Within r²SCAN, Ag₂Zn₂Ga (P4/mbm) is found to have an imaginary dielectric function ε_2 (interband only) at 3 eV of 7.1 and an imaginary dielectric function ε_2 (interband only) at 5 eV of 2.5.
Within r²SCAN, Fe₃Ge (I4/mmm) is found to have an imaginary dielectric function ε_2 (interband only) at 0.5 eV of 38, an imaginary dielectric function ε_2 (interband only) at 0.75 eV of 25, an imaginary dielectric function ε_2 (interband only) at 1 eV of 18, an imaginary dielectric function ε_2 (interband only) at 1.25 eV of 18, an imaginary dielectric function ε_2 (interband only) at 1.5 eV of 22 and an imaginary dielectric function ε_2 (interband only) at 2 eV of 15.
NbV₅Mo₂ (I4/mmm) was studied in r²SCAN, where its imaginary dielectric function ε_2 (interband only) at 3 eV equals 22 and its imaginary dielectric function ε_2 (interband only) at 5 eV equals 13.
Within r²SCAN, BaPt₂InSn (P4/nmm) is found to have an imaginary dielectric function ε_2 (interband only) at 3 eV of 6.7 and an imaginary dielectric function ε_2 (interband only) at 5 eV of 6.5.